Simulation summary

CaRhIrAs2 (I-4m2); DFT-r2SCAN; average Bader volume per Ca atom 14.3 Å3; average Bader volume per Rh atom 17.5 Å3; average Bader volume per Ir atom 20.7 Å3; average Bader volume per As atom 20.7 Å3
RbTiO(PO4) (Pna21); DFT-r2SCAN; average Bader volume per Rb atom 25.3 Å3; average Bader volume per Ti atom 7.0 Å3; average Bader volume per P atom 2.8 Å3; average Bader volume per O atom 15.2 Å3
La2V3Ge4 (P2_1/c); DFT-r2SCAN; average Bader volume per La atom 21.2 Å3; average Bader volume per V atom 13.4 Å3; average Bader volume per Ge atom 23.6 Å3
Y6CrSb2 (P-62m); r²SCAN+rVV10; average Bader volume per Y atom 20.9 Å3; average Bader volume per Cr atom 40.6 Å3; average Bader volume per Sb atom 43.3 Å3
Sr3La2CoFe4O15 (R-3m); r²SCAN+U; average Bader volume per Sr atom 15.2 Å3; average Bader volume per La atom 17.4 Å3; average Bader volume per Co atom 7.0 Å3; average Bader volume per Fe atom 6.7 Å3; average Bader volume per O atom 11.6 Å3
Ba5Sr (Cmmm); DFT-r2SCAN; average Bader volume per Ba atom 62.8 Å3; average Bader volume per Sr atom 74.8 Å3
C18H10FeN4 (P-1); r²SCAN+rVV10; average Bader volume per Fe atom 10.2 Å3; average Bader volume per C atom 10.2 Å3; average Bader volume per N atom 22.5 Å3; average Bader volume per H atom 6.0 Å3
RuNbO4 (I4_1md); DFT-r2SCAN; average Bader volume per Ru atom 11.3 Å3; average Bader volume per Nb atom 9.1 Å3; average Bader volume per O atom 11.7 Å3
Ruddlesden-Popper Sr3Cr2O7; r²SCAN+U; average Bader volume per Sr atom 15.6 Å3; average Bader volume per Cr atom 6.6 Å3; average Bader volume per O atom 12.4 Å3
YAuZn3 (Cmcm); DFT-r2SCAN; average Bader volume per Y atom 16.2 Å3; average Bader volume per Au atom 26.6 Å3; average Bader volume per Zn atom 16.6 Å3
NiPtZnAl (F-43m); DFT-r2SCAN; average Bader volume per Ni atom 13.4 Å3; average Bader volume per Pt atom 23.0 Å3; average Bader volume per Zn atom 10.4 Å3; average Bader volume per Al atom 5.5 Å3
Zn3In (Cmcm); DFT-r2SCAN; average Bader volume per Zn atom 16.0 Å3; average Bader volume per In atom 22.5 Å3
C14H28CoN2O12 (P-1); r²SCAN+U+rVV10; average Bader volume per N atom 12.6 Å3; average Bader volume per H atom 3.5 Å3; average Bader volume per Co atom 9.2 Å3; average Bader volume per C atom 8.8 Å3; average Bader volume per O atom 17.7 Å3
open-framework Si (Si24) (Cmcm); DFT-r2SCAN; average Bader volume per Si atom 20.7 Å3
Ni3AgZn4 (R-3m); DFT-r2SCAN; average Bader volume per Ni atom 12.6 Å3; average Bader volume per Ag atom 16.0 Å3; average Bader volume per Zn atom 11.6 Å3
La2YPt9 (R-3m); DFT-r2SCAN; average Bader volume per La atom 19.3 Å3; average Bader volume per Y atom 15.7 Å3; average Bader volume per Pt atom 19.3 Å3
CuMnCr4Se8 (F-43m); DFT-r2SCAN; average Bader volume per Cu atom 15.4 Å3; average Bader volume per Mn atom 14.7 Å3; average Bader volume per Cr atom 10.7 Å3; average Bader volume per Se atom 27.2 Å3
C18H20Cl6N2Si2 (P-1); r²SCAN+rVV10; average Bader volume per N atom 12.2 Å3; average Bader volume per H atom 7.1 Å3; average Bader volume per Si atom 4.0 Å3; average Bader volume per C atom 10.4 Å3; average Bader volume per Cl atom 32.7 Å3
AgIn5Te8 (P-42m); r²SCAN+rVV10; average Bader volume per Ag atom 25.3 Å3; average Bader volume per In atom 24.7 Å3; average Bader volume per Te atom 42.5 Å3
ScHfCS (P-3m1); DFT-r2SCAN; average Bader volume per Sc atom 9.9 Å3; average Bader volume per Hf atom 12.2 Å3; average Bader volume per C atom 16.3 Å3; average Bader volume per S atom 22.1 Å3
PrAgAl2 (R-3m); DFT-r2SCAN; average Bader volume per Pr atom 22.2 Å3; average Bader volume per Ag atom 24.5 Å3; average Bader volume per Al atom 18.2 Å3
PdSc3O6 (R-3); DFT-r2SCAN; average Bader volume per Pd atom 13.0 Å3; average Bader volume per Sc atom 8.7 Å3; average Bader volume per O atom 13.4 Å3
RbVF4·2H2O (C2/c); r²SCAN+U; average Bader volume per Rb atom 26.3 Å3; average Bader volume per V atom 7.9 Å3; average Bader volume per O atom 17.3 Å3; average Bader volume per H atom 1.5 Å3; average Bader volume per F atom 16.2 Å3
Y3Mg3CuGa2 (P-62m); DFT-r2SCAN; average Bader volume per Y atom 18.1 Å3; average Bader volume per Mg atom 8.6 Å3; average Bader volume per Cu atom 41.5 Å3; average Bader volume per Ga atom 38.6 Å3
Pd5P (C2/m); DFT-r2SCAN; average Bader volume per Pd atom 15.6 Å3; average Bader volume per P atom 11.5 Å3
Sc4RhAu2Zn (R-3m); DFT-r2SCAN; average Bader volume per Sc atom 11.1 Å3; average Bader volume per Rh atom 26.1 Å3; average Bader volume per Au atom 28.4 Å3; average Bader volume per Zn atom 20.8 Å3
MgHf3Fe8 (R3m); DFT-r2SCAN; average Bader volume per Mg atom 5.5 Å3; average Bader volume per Hf atom 14.7 Å3; average Bader volume per Fe atom 15.2 Å3
HfTaC2 (R-3m); DFT-r2SCAN; average Bader volume per Hf atom 10.8 Å3; average Bader volume per Ta atom 10.9 Å3; average Bader volume per C atom 12.6 Å3
BaCaLa2In4 (R-3m); DFT-r2SCAN; average Bader volume per Ba atom 28.2 Å3; average Bader volume per Ca atom 16.0 Å3; average Bader volume per La atom 27.8 Å3; average Bader volume per In atom 39.7 Å3
HfTi3As4 (P3m1); DFT-r2SCAN; average Bader volume per Hf atom 13.9 Å3; average Bader volume per Ti atom 10.4 Å3; average Bader volume per As atom 24.5 Å3
Cu2SbF8 (C2/m); r²SCAN+U; average Bader volume per Cu atom 11.1 Å3; average Bader volume per Sb atom 8.3 Å3; average Bader volume per F atom 14.3 Å3
Rb3YSc2Se6 (C2/m); r²SCAN+rVV10; average Bader volume per Rb atom 27.4 Å3; average Bader volume per Y atom 15.2 Å3; average Bader volume per Sc atom 11.1 Å3; average Bader volume per Se atom 36.4 Å3